Calculated properties

Task: estimate the r2SCAN meta-GGA result for Mn2NiBi2 (space group P-4m2).
Answer: unit cell volume (5 atoms) 106.4 Å³ and volume per atom 21.28 Å³